First-principles data

Q: What does r2SCAN give for tetragonal Sr₈NiFe₆RhO₂₄ (P4/mmm)?
A: The density is 5.79 g/cm³, the formation energy with respect to competing phases is 13 meV atom⁻¹, the cohesive energy is 5.19 eV per atom and the D(EF) is 0.08 per eV per atom.

Task: estimate the r2SCAN+rVV10 result for amorphous ZrO₂–TiO₂ (86 mol% ZrO₂, 14 mol% TiO₂) (remark: a learned potential made the glass).
Answer: density 5.191 g/cm³, modulus of elasticity in tension 137 GPa, avg. CN of cations 6.36, average distance between bonded atoms 2.105 Å and energy of formation from the elements -3.61 eV per atom

Task: estimate the r2SCAN+rVV10 result for orthorhombic PtSiS₃ (Pmma).
Answer: density 5.15 g/cm³ and cohesive energy 4.65 eV per atom

Task: estimate the r2SCAN+rVV10 result for trigonal Mg₂Ga₂Se₃S₂ (P-3m1).
Answer: density 4.10 g/cm³, formation energy with respect to competing phases 4 meV atom⁻¹ and cohesive energy 3.80 eV per atom